| formula | space group | system | method | remark | result |
|---|---|---|---|---|---|
| novgorodovaite (Ca2(C2O4)Cl2·2H2O) | - | hole transport | r2SCAN with spin–orbit coupling | The holes are so heavy that they may hop rather than move in bands, which the calculation assumes | peak thermoelectric power factor per relaxation time at 300 K 16 ×10¹⁰ W/(m K² s); peak thermoelectric power factor per relaxation time at 600 K 16 ×10¹⁰ W/(m K² s); peak thermoelectric power factor per relaxation time at 900 K 15 ×10¹⁰ W/(m K² s) |
| Mg3YP3 | P6_3/mmc, #194 | - | DFT (r2SCAN) | - | mean Bader atomic volume of yttrium 15.5 Å³; mean Bader atomic volume of magnesium 6.7 Å³; mean Bader atomic volume of phosphorus 39.9 Å³ |
| Rb2Tl2SnCl6 | C2/m | - | r2SCAN with spin–orbit coupling | - | valence-band spin splitting Δv 0.00 meV; valence-band spin-splitting constant 0.00 eV Å; conduction-band spin splitting Δc 0.00 meV; SOC-induced spin-splitting parameter α (conduction band) 0.00 eV Å |
| Nd2B8O15 | P2/c, #13 | - | hybrid DFT (HSE06) | 4f levels left out | calculated E_gap 7.0 eV |
| zinc-blende magnesium selenide | F-43m, #216 | point defect Se_i, defect formation energy minimized over growth conditions | r2SCAN+rVV10 with HSE06 band edges | - | defect formation energy at the valence band maximum (q = +3) 1.37 eV; defect formation energy at the valence band maximum (q = +2) 0.70 eV; defect formation energy at the valence band maximum (q = +1) 0.86 eV; defect formation energy at the valence band maximum (q = 0) 1.54 eV; defect formation energy at the valence band maximum (q = -1) 5.51 eV; defect formation energy at the valence band maximum (q = -2) 8.47 eV |
| Sc3As2S | Immm, #71 | - | DFT (r2SCAN) | - | intraband plasma frequency Ωp 4.3 eV; r.m.s. band velocity at the Fermi level 0.69 ×10⁶ m/s; sum of the spin-up and spin-down DOS at the Fermi energy 0.28 per eV per atom; electron-phonon interaction constant λel-ph 0.22; transport electron-phonon coupling constant 0.28; phonon energy at which the cumulative transport electron-phonon coupling reaches half its total 27 meV |
| PdCoF6 | R-3, #148 | - | r2SCAN+U | - | principal EFG component Vzz at the Co site 8.79 ×10²¹ V/m²; EFG asymmetry parameter η at the Co site 0.00; Co NQCC (absolute value) 89.2 MHz; highest pure quadrupole resonance frequency of cobalt 19.1 MHz; principal EFG component Vzz at the F site 22.0 ×10²¹ V/m²; EFG asymmetry parameter η at the F site 0.22 |
| AmSI | R-3m | - | r2SCAN+rVV10 | - | calculated E_gap 0.1 eV |
| Rb2CaUTe4 | P2/m | - | r2SCAN+rVV10 | - | net magnetic moment μ 0.0 μB per atom |
| C26H22O10 | P-1, #2 | - | r2SCAN+rVV10 | - | energy offset between the first and second valence bands 0.09 eV |
| SnCu3 | P6_3/mmc, #194 | - | OFR2 | doubtful | density of electronic states g(E) within roughly 0.2 eV on either side of the Fermi level 0.290 states/eV per atom |
| Ni6Y2La | P6/mmm, #191 | - | DFT (r2SCAN) | - | distance between nearest nickel atoms 2.26 Å; dNN(Y–Ni) 3.00 Å; dNN(La–Ni) 3.02 Å |
| Sn5Zn2Hg3Cu10S20 | C2, #5 | (001) face, terminated by a half-occupied layer of Hg over S, Cu, S, Sn, S, Cu, S, Hg, S, Cu, S, Sn and S, from the bulk band edges | hybrid DFT (HSE06) | - | CBM depth below vacuum 4.7 eV |
| Pmmn Cu3Sn(100) on C2/c Ta2O5(100) | - | - | r2SCAN+rVV10 | this method failed a lab check: work of separation | separation work 0.84 J/m2 |
| ZnPdSrBa | R3m, #160 | - | hybrid DFT (HSE06) | doubtful | average Fermi velocity 4.049 10⁵ m/s |
| Sc3SbO7 | C222_1, #20 | - | DFT (r2SCAN) | has imaginary modes | maximum imaginary frequency in the phonon spectrum (given as negative) -104 cm^-1; highest phonon frequency ω_max 880 cm^-1 |
| CdBaSe2 | P6_3/mmc, #194 | - | HSE12+SOC | - | CBM effective mass 0.18 m_0 |
| Sr2GeO4 | Fddd | C on O's site | r2SCAN with HSE06 band edges | further charges may be stable | number of unpaired electrons per defect of charge -2 0.00 |
| F-43m CdTe(110) on I-42d CuAlSe2(110) | - | - | r2SCAN+rVV10 with HSE06 band edges | - | valence band discontinuity ΔEv (positive if higher in CdTe) 0.0106 eV; conduction band discontinuity ΔEc (positive if higher in CdTe) -1.01 eV |
| bilayer with PtSe2 on top of HfNBr | - | - | r2SCAN+rVV10 with HSE06 band edges | this method failed a lab check: barrier for holes | valence band discontinuity ΔEv (positive if higher in HfNBr) -1.17 eV |
| Ni4Cu3Sn | Pmma | - | DFT (r2SCAN) | - | density of states at the Fermi level 0.50 per eV per atom |
| ZrYS3 | Pnma, #62 | - | DFT (r2SCAN) | - | elastic constant C44 66.3 GPa; elastic constant C55 43.0 GPa; elastic constant C66 73.5 GPa |
| PuInCdBr6 | P-31c, #163 | - | r2SCAN+rVV10 | - | Pu local moment 4.81 Bohr magnetons |
| kermesite (antimony oxysulfide) | - | vanadium replacing Sb, crystallographic site 2i, (x, y, z) = (0.04, 0.67, 0.13) | r2SCAN+rVV10 with HSE06 band edges | further charges may be stable | transition level ε(2+/0) measured from the VBM 1.13 eV |